[r²SCAN+U+rVV10] monoclinic CoSn2O2F3 (P21/c): cell volume V = 927.4 Å³, number of formula units Z = 8
[PBEsol] tetragonal Mn-Fe-Co-Pd compound MnFeCoPd (P4mm): cell volume V (Z = 1) = 48.23 Å³